Q: What does DFT-r2SCAN give for Ba2Ag6In [P-3m1, #164]?
A: The bare plasma frequency ωpl is 3.97 eV, the rms band velocity at the Fermi level is 5.97 ×10⁵ m/s, the product of electrical resistivity ρ and carrier mean free path λ is 20.6 ×10⁻¹⁶ Ω m², the minimum unscreened plasma frequency is 3.91 eV, the maximum Drude plasma frequency is 4.00 eV and the product of bulk resistivity and mean free path (ρ0λ) along the optimal axis is 19.2 ×10⁻¹⁶ Ω m².

Task: estimate the DFT-r2SCAN result for SrMg5Ge2 [Immm, #71].
Answer: enthalpy of formation -0.33 eV/atom

Q: What does DFT-r2SCAN give for Sr2Bi2O2Se3 [C2/m, #12] (600 K)?
A: The median phonon group velocity (heat-carrying modes, minimum-κ direction) is 1.1 km/s and the median lifetime of phonons carrying heat along the worst-conducting direction is 4.6 ps.

Q: What does DFT-PBEsol give for Ca3NF3 [P21/m]?
A: The electron effective mass m* is 0.53 m0.